Computed values

DFT (r2SCAN) run on Hf3Pd4Zn4 (#71) finished: formation energy relative to the convex hull = 94 meV atom⁻¹, cohesive energy of the solid = 4.25 eV per atom, N(EF) = 0.59 per eV per atom, unenhanced Sommerfeld coefficient γ = 15.4 mJ/(mol K²), density = 11.43 g/cm³, spin-orbit-corrected formation energy per atom = -0.491 eV per atom
DFT (r2SCAN) run on hcp silver (Ag) (#194) finished: density ρ at T = 300 K = 10.15 g/cm³, B_static = 102 GPa, bulk modulus (0 K) = 100 GPa, bulk modulus (300 K) = 93 GPa, constant-pressure heat capacity at 300 K = 25.7 J/(mol K), specific heat c at T = 300 K = 0.239 J/(g K); vs lab value: Ag (Fm-3m): bulk modulus 101 GPa, heat capacity 25.3 J/(mol K) (bulk); Ag (cubic, Fm-3m): density 10.49 g/cm³